{"compound": "LaIr3B2", "space_group": "P6/mmm", "method": "DFT (r2SCAN)", "magnetic moment [μB/atom]": 0.00}
{"compound": "SrCrO2", "space_group": "P4/mmm", "system": "+2% biaxial strain in the (100) plane, other dimensions held", "method": "DFT (r2SCAN)", "magnetic moment [μB/atom]": 0.00}